Pr5Co2B6 (R-3m, #166) was studied in r²SCAN, where its conventional cell volume (hexagonal axes) equals 649.7 Å³ and its number of formula units Z equals 3. Within OFR2, TiNbVBi (I4/mmm, #139) is found to have a conventional cell volume of 285.7 Å³ and a number of formula units Z of 4. L12 Pd3Sn (Pm-3m) was studied in r²SCAN, where its conventional cell volume equals 64.09 Å³ and its number of formula units Z equals 1. WFeBi2 (Cm, #8) was studied in r2SCAN+rVV10, where its conventional cell volume (160 atoms) equals 3952 Å³ and its volume per atom equals 24.70 Å³. Within GGA-PBEsol, NbSb2 (niobium diantimonide) (C2/m, #12) is found to have a conventional cell volume of 265.9 Å³ and a number of atoms in the cell of 12. Within r2SCAN+U, NiMn2TcO6 (P21/c, #14) is found to have a conventional cell volume of 205.8 Å³, a number of formula units Z of 2 and a volume per atom of 10.29 Å³. Within MACE-MPA-0 (machine-learned potential), HfNi7 (P-6m2, #187) is found to have a conventional cell volume (Z = 1) of 95.42 Å³ and a volume per atom of 11.93 Å³. SrZnNF (P4/nmm) was studied in r2SCAN+rVV10, where its conventional cell volume equals 112.0 Å³ and its number of atoms in the cell equals 8. Ga4AlBAs4Sb2 (Cm, #8) was studied in SevenNet-0+D3(BJ) (machine-learned potential), where its conventional cell volume (24 atoms) equals 539.8 Å³. PtTa2Te6 (C2/m) was studied in r2SCAN+D3(BJ), where its conventional cell volume (Z = 2) equals 477.9 Å³. BaGe3 (P63/mmc) was studied in SevenNet-l3i5 (machine-learned potential), where its conventional cell volume (8 atoms) equals 216.7 Å³ and its volume per atom equals 27.08 Å³. Ba3P6O6N8 (P-3) was studied in r2SCAN+rVV10, where its conventional cell volume (23 atoms) equals 297.4 Å³. Within EAM (force field), Pd3Ag (I4/mmm, #139) is found to have a conventional cell volume (8 atoms) of 121.3 Å³. BaSrMnVO6 (F-43m) was studied in AM05, where its conventional cell volume equals 453.8 Å³ and its number of atoms in the cell equals 40. Pb6O (P-31c, #163) was studied in GGA-PBEsol, where its conventional cell volume equals 370.3 Å³ and its number of formula units Z equals 2. Within r²SCAN, Li3BiF6 (Cc, #9) is found to have a conventional cell volume of 413.6 Å³ and a number of formula units Z of 4. Within r²SCAN, SrCu2RhN3 (P4/nmm, #129) is found to have a conventional cell volume of 230.2 Å³ and a number of formula units Z of 2. Within PET-OMAD-S (machine-learned potential), AlB2-type calcium disilicide is found to have a conventional cell volume (3 atoms) of 59.34 Å³. LaIr5 (P6/mmm, #191) was studied in r²SCAN, where its conventional cell volume (6 atoms) equals 106.8 Å³. Within r²SCAN, BaPtTe (P213, #198) is found to have a conventional cell volume (Z = 4) of 365.9 Å³ and a volume per atom of 30.49 Å³. Within TM, Sr6Al2O (Fm-3m) is found to have a conventional cell volume (36 atoms) of 1164 Å³. BaPbMo2O8 (I-4, #82) was studied in r²SCAN, where its conventional cell volume equals 380.4 Å³ and its number of atoms in the cell equals 24. HfZr2WO8 (P-4m2, #115) was studied in GGA-PBEsol, where its conventional cell volume equals 127.5 Å³ and its number of atoms in the cell equals 12. Within r²SCAN, Ba2SrCa (F-43m, #216) is found to have a conventional cell volume of 898.8 Å³ and a number of formula units Z of 4.